crystal; symmetry; system; theory; remark; result
CaHgCdF₆; P4₂nm; -; r2SCAN meta-GGA; -; "energy above hull 64 meV/atom; cohesive energy 3.71 eV/atom; density 5.41 g/cm³; formation energy with spin-orbit coupling -2.712 eV/atom"
Sr₅LaTe₆; C2/m; -; r²SCAN+rVV10; -; energy of formation -1.98 eV/atom
LiLa4AlO8; Cmmm; -; r²SCAN + spin-orbit coupling; -; r2SCAN gap with the coupling 2.77 eV
Na₂LiRuF₆; P2₁/c; -; r2SCAN meta-GGA; -; site moments (Ru) 0.64 μB
Sc₂MnIr₃; P3̄m1; -; PET-OMat-S (machine-learned potential); -; volume 15.9 Å³/atom
Ba₂Nb₂O₇; C2/m; -; r2SCAN meta-GGA; without LO-TO splitting; top optical phonon 890 cm-1
Rb₂Zr(PO₄)₂; P3̄; -; r²SCAN shifted to the HSE06 gap; -; "onset of direct absorption at 1 per μm 6.49 eV; theoretical onset above band gap 0.10 eV; onset of direct absorption at 10 per μm 6.56 eV; direct absorption at 589 nm 0.00 per μm; efficiency of an ideal solar cell 0.5 μm thick by direct absorption 0.0 %"
Ti2VGa3; Immm; -; r2SCAN meta-GGA; -; resistivity times mean free path along worst axis 31.8 ×10⁻¹⁶ Ω m²
CsF₂; I4/mmm; -; r2SCAN meta-GGA; -; energy of formation -2.05 eV/atom
Cu₂Co₃O₈; P1̄; -; r²SCAN+U; -; "elastic constant (C11) 403 GPa; elastic constant (C12) 141 GPa; elastic constant (C13) 140 GPa; elastic constant (C22) 281 GPa; elastic constant (C23) 134 GPa; elastic constant (C33) 388 GPa"
Ag₂SO₃; P2₁/c; F at the O position (F_O), site 4e at 0.35 0.22 0.78; r²SCAN with HSE06 band edges; -; "unpaired electrons (charge +1) 0.00; unpaired electrons (charge 0) 1; unpaired electrons (charge -1) 0.00"
Ca2Pd2Si; Fdd2; (010) surface, ending in half a plane of Ca over Si; r2SCAN meta-GGA; -; work function 3.16 eV